DFT results

Calculations on InSn2Bi (No. 139) with r²SCAN+rVV10 yield an E_hull of 107 meV atom⁻¹, a crystal binding energy relative to isolated atoms of 2.94 eV/atom, a Fermi-level density of states of 0.59 per eV per atom, a band-structure Sommerfeld coefficient γ_band of 5.60 mJ/(mol K²), a mass per unit volume of 7.95 g/cm³ and a formation energy with SOC of 0.078 eV/atom.
With r2SCAN, we obtain for CaMgPt (No. 62) a CV at 50 K of 24.9 J/(mol K), a CV at 100 K of 49.2 J/(mol K), a CV at 200 K of 66.0 J/(mol K), a CV at 298 K of 70.8 J/(mol K), a CV at 600 K of 73.8 J/(mol K) and a CV at 1000 K of 74.4 J/(mol K).
Calculations on YScTi2Ge2 (No. 99) with r2SCAN yield an E_hull of 13 meV atom⁻¹, a crystal binding energy relative to isolated atoms of 5.01 eV/atom, a Fermi-level density of states of 0.32 per eV per atom, a band-structure Sommerfeld coefficient γ_band of 4.44 mJ/(mol K²) and a mass per unit volume of 5.21 g/cm³.
With r2SCAN, we obtain for Y4MgZn5 (No. 123) an E_hull of 61 meV atom⁻¹, a crystal binding energy relative to isolated atoms of 2.88 eV/atom, a Fermi-level density of states of 0.73 per eV per atom, a band-structure Sommerfeld coefficient γ_band of 17.1 mJ/(mol K²) and a mass per unit volume of 5.43 g/cm³.